Simulation summary

## Li2BaSnSe4 [I-42m]
r²SCAN+rVV10 results
cell volume: 429.6 Å³
number of atoms in the cell: 16

## ordered AlP₀.₈As₀.₂ [R3m, rhombohedral]
SevenNet-l3i5+D3(BJ) (machine-learned potential) results
cell volume (hexagonal axes): 619.8 Å³
number of atoms in the cell: 30

## Ba₂Au₂STeF₂ [P4mm, tetragonal]
r2SCAN results
cell volume: 181.7 Å³
number of atoms in the cell: 8

## alpha-titanium sesquioxide
r2SCAN results
cell volume (hexagonal axes): 309.3 Å³
number of atoms in the cell: 30

## InAl4P5 [I-4m2]
LDA results
cell volume (20 atoms): 420.2 Å³

## Ta2TiW3 [Cmmm]
SOGGA11 results
cell volume: 203.3 Å³
number of atoms in the cell: 12

## ordered InSe₀.₅S₀.₅ [P3m1, trigonal]
r²SCAN+rVV10 results
cell volume: 129.0 Å³
number of atoms in the cell: 4

## C₂S₄F₂ [P1̄, triclinic]
PBE+D3 results
cell volume: 155.6 Å³
number of atoms in the cell: 8
volume per atom: 19.45 Å³

## Au₂InGaO₄ [P6̄m2, hexagonal]
PBEsol results
cell volume (16 atoms): 211.9 Å³

## In₄BiSb₃ [P4̄3m, cubic]
GAM results
cell volume (8 atoms): 318.5 Å³

## Ge₄Sn₃Se₂Te₅ [R3m, rhombohedral]
PBEsol results
cell volume (hexagonal axes): 1127 Å³
number of formula units Z: 3

## In₃AlP₄ [R3m, rhombohedral]
PET-OMAD-S (machine-learned potential) results
cell volume (hexagonal axes): 578.3 Å³
number of formula units Z: 3
volume per atom: 24.10 Å³

## Rb2Au2SeS [Amm2]
r²SCAN+D3(BJ)-ATM+SOC results
cell volume: 366.5 Å³
number of formula units Z: 2
volume per atom: 30.54 Å³

## W3Pt [Pm-3n]
BEEF-vdW results
cell volume: 128.5 Å³
number of atoms in the cell: 8

## Sn2Ge3Si3 [P3m1]
PBEsol results
cell volume: 195.5 Å³
number of formula units Z: 1

## rock-salt barium monoxide [Fm3̄m, cubic]
MACE-MPA-0 (machine-learned potential) results
cell volume: 174.8 Å³
number of atoms in the cell: 8
volume per atom: 21.84 Å³

## SrMoW₅S₈ [P1, triclinic]
MACE-MPA-0 (machine-learned potential) results
cell volume (15 atoms): 284.2 Å³
volume per atom: 18.95 Å³

## Y₂Mo₄O₁₅ [P2₁/c, monoclinic]
r²SCAN+D3 results
remark: D3 may have made this false
cell volume (42 atoms): 656.5 Å³

## Al₂PSb [Pmc2₁, orthorhombic]
LDA results
cell volume: 192.7 Å³
number of formula units Z: 2
volume per atom: 24.09 Å³

## AgAuCrO4 [Pnma]
PBE+U results
cell volume: 476.0 Å³
number of formula units Z: 4

## Tl₂SCl₄Br₂ [I4/mmm, tetragonal]
r2SCAN results
cell volume: 494.1 Å³
number of formula units Z: 2

## Cs₂HgTe [Fm3̄m, cubic]
r²SCANh results
cell volume: 728.5 Å³
number of formula units Z: 4
volume per atom: 45.53 Å³

## SrVO₃ [P4/mbm, tetragonal]
r²SCAN+U results
cell volume (10 atoms): 115.0 Å³

## ordered Mg₀.₇₅Zn₀.₂₅O [R3̄m, rhombohedral]
PBEsol results
cell volume (hexagonal axes): 226.5 Å³
number of atoms in the cell: 24

## SmPt₂Zn₃ [P6/mmm, hexagonal]
r2SCAN results
cell volume: 104.2 Å³
number of atoms in the cell: 6

## Bi₃SbO₂S₄ [Cm, monoclinic]
BEEF-vdW results
cell volume (20 atoms): 471.3 Å³

## NiSO4 [Cmcm]
rev-vdW-DF2 results
cell volume: 255.8 Å³
number of formula units Z: 4

## pre-perovskite PTO [I4/m, tetragonal]
PBEsol results
cell volume (Z = 8): 578.9 Å³
volume per atom: 14.47 Å³

## InSeS [P2₁/c, monoclinic]
r2SCAN results
cell volume (12 atoms): 318.5 Å³

## Be₂MgZn₅S₈ [Amm2, orthorhombic]
HSE06 results
cell volume: 596.7 Å³
number of atoms in the cell: 32

## Fe₅Mn₃Pt₂ [R3̄m, rhombohedral]
PBE results
cell volume (hexagonal axes): 383.0 Å³
number of formula units Z: 3

## CeHg₂Bi [P4/mmm, tetragonal]
r2SCAN results
cell volume: 110.7 Å³
number of atoms in the cell: 4